Computed values

Sr2CaRuSe6 (I4/m, tetragonal) by rev-vdW-DF2 -> volume 25.8 Å³ per atom